Simulation summary

According to a thermal average over PBEsol's bands (fitted to HSE06's, with spin-orbit coupling), zinc-blende ZnTe (carriers: holes) has a HSE06 hole conductivity mass m*_cond of 0.478 mₑ.

According to a thermal average over PBEsol's bands (fitted to HSE06's), ZnBe2S3 in Pmn21 (carriers: holes) has a HSE06 hole conductivity mass m*_cond of 0.645 mₑ.